Calculated properties

r2SCAN gives TaVCo in Imma a volume per atom of 13.7 Å³/atom.
r2SCAN predicts that Ti<sub>2</sub>VB<sub>6</sub> in P6/mmm has an electron-phonon resistivity at 300 K of 7.1 μΩ-cm.